Computed values

Task: estimate the r²SCAN result for cubic YBi₁₂O₂₀(110) surface (I23) (terminated by Bi over 2 O).
Answer: mean in-plane tensile surface stress -0.6 N/m

Q: What does r²SCAN + spin-orbit coupling give for C11H10N2O6 (P-1)?
A: The spin splitting ΔEVB is 0.00 meV, the linear spin-splitting coefficient for holes is 0.00 eV Å, the conduction-band spin splitting is 0.00 meV and the k-linear conduction-band spin-splitting coefficient is 0.00 eV Å.